Computed values

Formula & Symmetry & Case & Theory & Result \\
\hline
PdRuScSn & F-43m, No. 216 & - & r2SCAN & modulus of the Ru atomic spin moment with SO coupling 0.16 Bohr magnetons; total spin magnetization with SOC 0.23 μB per formula unit \\
FeGeS & P2$_1$/c, No. 14 & - & r2SCAN shifted to the HSE06 gap & refractive index at 589 nm for light polarized at 12° to a 4.62; refractive index n$_b$ at 589 nm 5.27; refractive index (589 nm, 41° from c) 5.16 \\
Y11ErO18 & P31m & - & r2SCAN & theoretical energy separation between the highest filled and lowest empty states 0.000 eV \\
GaHfPdRu & I-4m2, No. 119 & (100)-oriented surface, 8.4 Å thick layer & r2SCAN+rVV10 & surface energy γ 2.3 J/m^2 \\
Sc4Ir3In & P4/mmm & - & r2SCAN & net magnetization 0.010 T; spin polarization P at the Fermi energy 15 % \\
CuSi$_3$Sr & I4mm, No. 107 & As substitutional on Si (AsSi) (5-fold site), substituted fraction x = 1/27 & optB88-vdW & DOS near E$_F$ (about ±0.4 eV) 0.230 states/eV per atom \\
TlSe-type InGaSe2 & I4/mcm & - & LDA & cell volume per atom 24 A^3/atom \\
potassium peroxide (111)/RbO(011) interface & - & - & r2SCAN+rVV10 with HSE06 band edges & valence band step from RbO to KO -0.335 eV; conduction band step from RbO to KO 0.403 eV \\